First-principles data

Calculations on AgZnIrF6 (P-31c) with HSE06 yield a computed band-gap energy of 3.6 eV.